Simulation summary

crystal, space group, theory, result
C14H17NO3S, No. 4, r²SCAN+rVV10, mean net atomic charge of C from Bader analysis -0.02 e; mean net atomic charge of H from Bader analysis 0.14 e; mean net atomic charge of O from Bader analysis -1.41 e; mean net atomic charge of N from Bader analysis -1.19 e; mean net atomic charge of S from Bader analysis 3.39 e
Rb3(O2)F2, No. 71, r2SCAN meta-GGA, mean net atomic charge of Rb from Bader analysis 0.88 e; mean net atomic charge of O from Bader analysis -0.44 e; mean net atomic charge of F from Bader analysis -0.88 e
Ba6Te5Se, No. 12, r²SCAN+rVV10, mean net atomic charge of Ba from Bader analysis 1.42 e; mean net atomic charge of Te from Bader analysis -1.41 e; mean net atomic charge of Se from Bader analysis -1.46 e
Rb2LiTaSe4 (rubidium lithium tantalum selenide), No. 70, r²SCAN+rVV10, mean net atomic charge of Rb from Bader analysis 0.84 e; mean net atomic charge of Li from Bader analysis 0.86 e; mean net atomic charge of Ta from Bader analysis 1.79 e; mean net atomic charge of Se from Bader analysis -1.08 e